Computed values

| Formula | Space group | Functional | Isochoric heat capacity (50 K) [J/(mol K)] | Isochoric heat capacity (100 K) [J/(mol K)] | Isochoric heat capacity (200 K) [J/(mol K)] | Isochoric heat capacity (298 K) [J/(mol K)] | Isochoric heat capacity (600 K) [J/(mol K)] | Isochoric heat capacity (1000 K) [J/(mol K)] |
|---|---|---|---|---|---|---|---|---|
| Sr₂Cu(PO₄)₂ | C2/m | DFT-r2SCAN | 44 | 108 | 181 | 225 | 286 | 308 |
| Ca₅MgSe₆ | C2/m | r2SCAN+rVV10 | 88 | 199 | 268 | 284 | 295 | 298 |
| CoCrF₆ | P1̄ | r2SCAN+U | 20.8 | 68.0 | 132.0 | 161.6 | 188.8 | 195.2 |
| Ca₃MoO₆ | P2₁/c | DFT-r2SCAN | 28 | 83 | 159 | 197 | 233 | 243 |